compound & space group & theory & result \\
\hline
TaMoReSe$_6$ & Cm & rVV10 & cell volume 388.1 Å³; number of formula units Z 2 \\
SrPtCuAl5 & Imm2, orthorhombic & r²SCAN & conventional cell volume 294.5 Å³; number of formula units Z 2 \\
Ag$_3$Se$_2$ & P-42$_1$m & r²SCAN & volume of the conventional unit cell (Z = 2) 230.4 Å³; volume per atom 23.04 Å³ \\
SiAsH & R-3 & r2SCAN+rVV10 & unit cell volume (hexagonal axes, 54 atoms) 947.7 Å³ \\
BaPbO$_2$ & P2$_1$/c & r²SCAN & unit cell volume 355.4 Å³; number of atoms in the cell 16 \\
KAsF$_6$ & C2/m & MACE-MPA-0+D3(BJ) (machine-learned potential) & unit cell volume (16 atoms) 257.9 Å³ \\
CaSnS$_2$ & P4/mmm & optB88-vdW & unit cell volume 96.41 Å³; number of formula units Z 1 \\
CuAsO$_2$ & C2 & PBEsol & cell volume 235.7 Å³; number of formula units Z 4; volume per atom 14.73 Å³ \\